Simulation summary

At the r2SCAN+DMFT at 600 K with a fixed double counting level, Co₄Ni₇PdH [P4/mmm] (double counting: fixed, bands: r2scan, kelvin: 600) shows a share of the density of states projected onto magnetic ions at the poorer gap edge in dynamical mean-field theory (0 if there is no gap or a wide band sets it) of 0.00 %. At the PBEsol+DMFT at 600 K with a fixed double counting level, V2Pd5Cu [P4/mmm] (double counting: fixed, bands: pbesol, kelvin: 600) shows a share of the density of states projected onto magnetic ions at the poorer gap edge in dynamical mean-field theory (0 if there is no gap or a wide band sets it) of 0.00 %. At the r2SCAN+DMFT at 600 K with a fixed double counting level, V₆AsP [Pm3̄] (double counting: fixed, bands: r2scan, kelvin: 600) shows a share of the density of states projected onto magnetic ions at the poorer gap edge in dynamical mean-field theory (0 if there is no gap or a wide band sets it) of 0.00 %. According to PBEsol+DMFT at 600 K with U = 5.1 eV and a fixed double counting, TaCo₂Pd [R3̄m] (u: 5.1, double counting: fixed, kelvin: 600) has a share of the density of states projected onto magnetic ions at the poorer gap edge in dynamical mean-field theory (0 if there is no gap or a wide band sets it) of 0.00 %.